Simulation summary

crystal & space group & system & measured & functional & result \\
\hline
cubic NaAg2 & Fd-3m, #227 & ε_biax = +1% in the (001) plane & - & GGA-PBEsol & phonon-limited basal-plane resistivity at 300 K 5.385 uOhm cm; phonon-induced electrical resistivity in the c direction at 300 K 5.398 uOhm cm; electron-phonon coupling constant λ 0.186; electron mean free path at 300 K 26.35 nm \\
Ga2TeSe & R3m & sheet, 1 layer & - & PBE+D3(BJ) & energy of cleavage 0.32 J/m2 \\
Li2TeO4 & P2/c & - & Li2TeO4 (tetragonal, distorted inverse spinel, P4122): density 4.48 g/cm³ (measured density) & r²SCAN & D_calc 4.56 g cm⁻³; cohesion energy 4.02 eV/atom \\
orthorhombic HfTi3N2 & Amm2, #38 & - & - & PET-OMat-S (machine-learned potential) & formation energy from the elements -1.32 eV/atom \\
rhombohedral NaNiCu3As2 & R3m, #160 & - & - & r²SCAN & formation energy from the elements -0.19 eV/atom \\
Na3AlN2 & Ibam & - & - & GGA-PBE & computed bandgap energy 0.44 eV \\
orthorhombic KLiCuF5 & Amm2, #38 & - & - & HSE & formation energy from the elements -2.21 eV/atom \\
orthorhombic InAlN2 & Pmc2_1, #26 & - & - & r2SCAN+D3(BJ) & electron band mass 0.20 m0 \\
Li4OI2 & - & free-standing 2D crystal, under an in-plane biaxial strain of +0.75% & - & LDA & E_vac − E_VBM 6.37 eV \\
rock-salt NbC & - & - & bulk modulus 311 GPa (NaCl type) & PBEsol, Reuss's bound at 300 K & bulk modulus in the Reuss approximation at 300 K calculated with the PBEsol functional 310 GPa \\
cubic LiPb3 & Pm-3m, #221 & - & - & PBEsol with the coupling to phonons & linear specific heat coefficient 10.33 mJ/(mol K²) \\
Na3As-type Na3P & - & - & - & r²SCAN & lowest optical phonon frequency at Γ (imaginary shown as negative) 74.24 cm-1 \\
L10 NiCu & - & - & - & GGA-PBEsol & a 2.465 Å; c 3.547 Å; D_calc 9.418 g cm⁻³; average nearest-neighbor distance 2.465 Å \\
triclinic NaFeCrF6 & P1, #1 & - & - & GGA-PBE & D_calc 3.42 g cm⁻³; E_hull (compound itself excluded from the hull) 33 meV per atom; cohesion energy 4.33 eV/atom; density of states at the Fermi level 0.16 per eV per atom \\
Ca3Cu8Sn4 & P63mc & - & - & r²SCAN & formation energy from the elements -0.31 eV/atom \\
CeW2CN2 & C2/m & - & - & GGA-PBE & average volume per atom 12.0 A^3/atom \\